First-principles data

| compound | symmetry | case | method | remark | result |
|---|---|---|---|---|---|
| Ca3PN3 | P4/mmm | - | MS0 | - | density of states within about 0.2 eV of the Fermi level 0.365 states/eV per atom |
| SrPtGe2Si | I4mm | - | r2SCAN | metallic, and in good metals electrons carry most of the heat | electronic thermal conductivity by Wiedemann Franz at 300 K 37 W/(m K); bulk over shear modulus 2.14; longitudinal sound speed 4.49 km/s; transverse sound speed 2.41 km/s; mean sound speed 2.69 km/s; Debye temperature 296 K; minimum lattice thermal conductivity 0.71 W/(m K) |
| Ti-Ta-W compound Ti₂TaW | Imma, #74 | - | r2SCAN | - | electrons per atom (filled shells, Ti 3d) 2.9; band centre from the Fermi level (filled shells, Ti 3d) -1.26 eV; electrons per atom (filled shells, Ta 5d) 4.2; band centre from the Fermi level (filled shells, Ta 5d) -1.90 eV; electrons per atom (filled shells, W 5d) 5.1; band centre from the Fermi level (filled shells, W 5d) -2.02 eV |
| Ga₃InP₃Sb | Pm, #6 | sheared by +4.5% between the [010] and [100] axes | HSE06 | - | lowest optical phonon at the zone centre (negative if imaginary) 51.04 cm⁻¹ |
| La6Zn5Bi | Cmmm | - | r2SCAN | - | mean Bader basin volume (La) 25.9 Å³; mean Bader basin volume (Zn) 27.6 Å³; mean Bader basin volume (Bi) 39.8 Å³ |
| GaAcOS₂ | Pbcm, #57 | - | r2SCAN | - | formation energy -2.20 eV per atom |
| Ti2VTe4 | C2/m | - | r2SCAN+rVV10 | - | elastic constant (C46) 5.5 GPa |
| AgPt | P4/nmm | - | PBEsol | - | elastic Debye temperature 259.1 K |